DFT-PBEsol run on SrAu2AgGe(100) in Imm2, #44, film 8.8 angstroms in thickness finished: surface energy γ = 0.88 J/m2
DFT-r2SCAN run on PdPt5(131) in Cmmm, #65 finished: surface energy γ = 1.67 J/m2
DFT-r2SCAN run on PbSnS2(100) in Pmmn, #59, film 4.1 angstroms in thickness (remark: doubtful: it includes the strain energy of another functional's geometry) finished: surface energy γ = 0.10 J/m2
PET-OMat-S (machine-learned potential) run on V2MoFe in Fm-3m, (110) surface, 4.1 Å film finished: surface energy γ = 2.52 J/m2